First-principles data

r²SCAN gives LiVN2 in Pna2_1 an electric field gradient Vzz at Li of -0.05 ×10²¹ V/m², an asymmetry parameter of the electric field gradient at Li of 0.63, an absolute value of eQV_zz/h at the lithium nucleus of 0.049 MHz, a position of the highest-frequency peak in the lithium NQR spectrum of 0.026 MHz, an electric field gradient Vzz at V of -1.85 ×10²¹ V/m² and an asymmetry parameter of the electric field gradient at V of 0.85. r²SCAN+U+rVV10 predicts that PbMnCl5 in C2/c has an electric field gradient Vzz at Pb of 22.9 ×10²¹ V/m², an asymmetry parameter of the electric field gradient at Pb of 0.91, an electric field gradient Vzz at Mn of -0.90 ×10²¹ V/m², an asymmetry parameter of the electric field gradient at Mn of 0.66, an absolute value of eQV_zz/h at the manganese nucleus of 7.17 MHz and a position of the highest-frequency peak in the manganese NQR spectrum of 2.01 MHz. r²SCAN gives Y2TiIr4P3 in P-4m2 an electric field gradient Vzz at Y of -2.48 ×10²¹ V/m², an asymmetry parameter of the electric field gradient at Y of 0.37, an electric field gradient Vzz at Ti of -0.57 ×10²¹ V/m², an asymmetry parameter of the electric field gradient at Ti of 0.00, an absolute value of eQV_zz/h at the titanium nucleus of 3.43 MHz and a position of the highest-frequency peak in the titanium NQR spectrum of 0.734 MHz. r²SCAN predicts that Zr5BBi3 in P6_3/mcm has an electric field gradient Vzz at B of 0.51 ×10²¹ V/m², an asymmetry parameter of the electric field gradient at B of 0.00, an absolute value of eQV_zz/h at the boron nucleus of 0.504 MHz, a position of the highest-frequency peak in the boron NQR spectrum of 0.252 MHz, an electric field gradient Vzz at Bi of -31.0 ×10²¹ V/m² and an asymmetry parameter of the electric field gradient at Bi of 0.64.